[HSE] In2AgNiPd in P3m1: unit cell volume (5 atoms) = 91.09 Å³